[r2SCAN+rVV10] ClF2OP (space group Pnma), (010) slab: surface energy γ = 0.10 J m-2
[r2SCAN+rVV10] CeH2I4Y (space group P-6m2): I 5p PDOS per atom integrated over occupied states = 5.2, centroid of the occupied I 5p PDOS (E_VBM = 0) = -3.13 eV
[r2SCAN] In5Sn (space group R32): bare Drude plasma energy = 9.01 eV, smallest principal value of unscreened ħω_p = 8.22 eV, lowest volume plasmon energy Ep = 11.58 eV, plasmonic quality factor −ε1/ε2 at 633 nm = 3.0, solar absorptance of an opaque sample = 9 %, luminous transmittance of a 10 nm thick film = 14 %
[r2SCAN+rVV10] CaTe4Tl2U (space group P2/m): V/N = 34.9 Å3/atom
[r2SCAN+rVV10] AgInSiSe4 (space group I-4), (110) surface, ending in half a plane of Se over In, from the bulk band edges: CBM depth below vacuum = 3.94 eV
[r2SCAN] La2O11Te4 (space group C2/c), evaluated at temperature T = 600 K: median phonon group velocity (heat-carrying modes, minimum-κ direction) = 1.3 km s⁻¹, median relaxation time of heat-carrying phonons along the lowest-κ direction = 4.4 ps
[MACE-MPA-0 (machine-learned potential)] AsCuNpO (space group P4/nmm): formation energy per atom = -1.54 eV per atom
[r2SCAN shifted to the HSE06 gap] Na2HgZnF8 (space group P-1): calculated onset energy in excess of the band gap Eg = 0.00 eV, lowest photon energy with direct absorption coefficient α_dir ≥ 10 μm⁻¹ = 1.56 eV, α_direct at λ = 589 nm = 0.00 per μm, photovoltaic efficiency limit of a 0.5 μm film from direct optical transitions = 17.8 %